Computed values

| formula | symmetry | case | theory | remark | result |
|---|---|---|---|---|---|
| C₁₃H₆O₄S₅ | #8 | - | r2SCAN+rVV10 shifted to the HSE06 gap | - | absorption threshold for vertical transitions at α = 1 μm⁻¹ 2.82 eV; calculated absorption threshold measured from the band-gap energy 0.02 eV; absorption threshold for vertical transitions at α = 10 μm⁻¹ 2.87 eV; optical absorption coefficient for vertical transitions at a wavelength of 589 nm 0.00 per μm; maximum theoretical PV efficiency for a 0.5-micrometer-thick absorber (direct absorption only) 6.8 % |
| Y₂AuZn₃Ga₄ | #115 | - | r2SCAN | - | nearest-neighbour Zn–Ga distance 2.38 Å; nearest-neighbour Au–Ga distance 2.56 Å; nearest-neighbour Y–Ga distance 3.15 Å |
| amorphous Y0.6Dy0.4O1.29N0.14 on GaN | - | - | r2SCAN with hybrid band edges | a learned potential made the glass; this method failed a lab check: barrier for electrons; 4f levels left out | conduction-band offset ΔE_c (Y₀.₆Dy₀.₄O₁.₂₉N₀.₁₄ relative to GaN) 1.213 eV |
| LaN₂ | #139 | C_N defect, 4.17% C-doped | rMS-RPBEl | doubtful: the cells may differ in a second way, such as a distortion that only some of them made, so their differences needn't come from the stated change | near-Fermi-level density of states (DOS, window half-width ≈ 0.4 eV) 0.516 states/eV per atom |
| TaFe₂Pd | #123 | - | r2SCAN | - | per-atom electron population of the occupied Ta(5d) states 4.0; DOS-weighted average of E − E_F over occupied Ta 5d states -3.23 eV; per-atom electron population of the occupied Fe(3d) states 6.8; DOS-weighted average of E − E_F over occupied Fe 3d states -2.46 eV; per-atom electron population of the occupied Pd(4d) states 9.2; DOS-weighted average of E − E_F over occupied Pd 4d states -4.41 eV |
| chalcopyrite CdSiAs2 | I-42d | In on Cd's site, in the growth that favours it most | r2SCAN with HSE06 band edges | further charges may be stable | E_form at the VBM (q = +1) -0.38 eV; E_form at the VBM (q = 0) 1.05 eV; E_form at the VBM (q = -1) 3.07 eV |
| Rb₂TlTeSe | #11 | - | r2SCAN+rVV10 | - | calculated bandgap 0.00 eV |
| Ba₂CeAg₂S₅ | #12 | - | r2SCAN+rVV10 | - | per-atom electron population of the occupied Ag(4d) states 9.8; silver 4d band centre (filled states only, valence band top at zero) -3.56 eV; per-atom electron population of the occupied Ba(5p) states 6.0; barium 5p band centre (filled states only, valence band top at zero) -12.43 eV; per-atom electron population of the occupied Ce(5d) states 2.2; per-atom electron population of the occupied Ce(4f) states 1.0 |
| Cs₂S₅ | #19 | - | r2SCAN and r2SCAN+rVV10 | - | high-frequency dielectric constant 3.79; ionic dielectric constant 2.28; RI 1.95; birefringence magnitude 0.138; below-bandgap Fresnel reflectance 0.103; electronic polarizability 25.1 Å³ per formula unit |
| KCuO₂ | #63 | electrons | r2SCAN+SOC | The undoped crystal's own electrons and holes change the coefficient by 10 μV/K or more up to 10¹⁸ per cm³ at 900 K, and the second set's often at heavier doping and lower temperature too. Those values hang on the gap, and on giving electrons and holes the same relaxation time. r2SCAN usually makes a gap too narrow. HSE06 gives these bands a gap of 2.97 eV | maximum power factor per unit relaxation time (PF/τ) at 300 K 23 ×10¹⁰ W/(m K² s); maximum power factor per unit relaxation time (PF/τ) at 600 K 53 ×10¹⁰ W/(m K² s); maximum power factor per unit relaxation time (PF/τ) at 900 K 66 ×10¹⁰ W/(m K² s) |
| zinc-blende GaP | #216 | S_P-Cd_Ga associate | HSE06 | shallow levels aren't counted | only stable defect charge 0 e |
| KNaCu₂Se₂ | #164 | (0001) in-plane biaxial strain of -2% | HSE06 | - | lattice parameter along the a axis 4.086 Å; unit cell dimension c 9.043 Å; theoretical density 4.408 g/cc; mean NN distance 2.657 Å; shortest Na nearest-neighbour distance 3.105 Å; maximum first-shell bond length around sodium 3.143 Å |
| CdBiP | I212121 | - | PBEsol | - | θ_D^el 173.2 K |
| C₉H₁₆O | #144 | - | r2SCAN+rVV10 | - | stiffness coefficient c15 1.8 GPa |
| SrMg₄ZnIn₂ | #166 | - | r2SCAN | - | electric field gradient (EFG) V_zz at strontium nuclei -1.22 ×10²¹ V/m²; EFG asymmetry (Sr) 0.00; magnitude of the Sr quadrupole coupling constant 9.02 MHz; highest Sr NQR frequency 1.50 MHz; electric field gradient (EFG) V_zz at zinc nuclei 1.78 ×10²¹ V/m²; EFG asymmetry (Zn) 0.00 |
| InGaAl₃Sb₅ | #44 | - | PBEsol | - | electron band mass 0.06 m0 |
| Y₄AgIn | #123 | - | PBEsol | without LO-TO splitting | highest optical phonon frequency at Γ 145 1/cm |
| ScNi2Al5 | I4/mmm | - | r2SCAN | - | formation energy from the elements -0.57 eV atom⁻¹ |
| BaCa2LaCu | P4/mmm | - | r2SCAN | - | product of resistivity and electron mean free path along the c direction 18.18 10⁻¹⁶ Ω m² |
| TaSi2C3 | Cmc21 | (110) surface, 14.7 Å film | r2SCAN+SOC | - | surface formation energy 2.49 J m⁻² |
| K₄Ge(P₂S₆)₂ | #15 | - | HSE06+D3 | - | formation energy from the elements -0.78 eV atom⁻¹ |
| W₇ReSi₄ | #99 | - | r2SCAN | - | formation energy from the elements -0.16 eV atom⁻¹ |
| Sr₄Ag₃Zn | #25 | - | r2SCAN | - | CIELAB lightness L* 84; CIE a* -1; b* coordinate in CIELAB colour space 5; chroma C* 5 |
| Ba₂GdInS₅ | #36 | - | r2SCAN+rVV10 | - | ⟨V_Bader⟩(Ba) 26.0 Å3; ⟨V_Bader⟩(Gd) 16.9 Å3; ⟨V_Bader⟩(In) 18.0 Å3; ⟨V_Bader⟩(S) 30.7 Å3 |
| Pt₂CuB | #63 | - | r2SCAN | - | per-atom electron population of the occupied Pt(5d) states 8.9; DOS-weighted average of E − E_F over occupied Pt 5d states -4.13 eV; per-atom electron population of the occupied Cu(3d) states 9.7; DOS-weighted average of E − E_F over occupied Cu 3d states -2.85 eV; per-atom electron population of the occupied B(2p) states 2.5; DOS-weighted average of E − E_F over occupied B 2p states -5.68 eV |
| YV₂Co₁₀ | #71 | - | r2SCAN | - | Y magnetic moment -0.23 Bohr magnetons; V magnetic moment -0.34 Bohr magnetons |
| Fe₂Se₃O₁₂ | #14 | - | PBEsol | not the ground state | highest spin moment of any atom 3.885 Bohr magnetons |
| TiV₃Co₄Ge₄ | #6 | - | N12 | - | volume 12.6 Å^3/atom |
| LuAl3O6 | Cmcm | - | r2SCAN | - | theoretical density 6.14 g/cc; formation energy with respect to competing phases 111 meV atom⁻¹; E_coh 6.58 eV atom⁻¹ |
| YPSe₃S | #2 | - | HSE06 | - | calculated bandgap 2.12 eV |
| Ta2Co2AlSb | I-42d | (101) surface, ending in Co over TaSb, Co and TaAl, from the bulk band edges | r2SCAN | - | E_vac − E_VBM 4.51 eV |
| CdIn2SnO6 | R-3 | - | PBEsol+D3 | - | volume 13.5 Å^3/atom |